Ca2Ir2Ge2B (C2/m, #12) | r2SCAN | reflectance (450 nm) 41 % | reflectance (550 nm) 40 % | reflectance (633 nm) 38 % | reflectance (650 nm) 38 %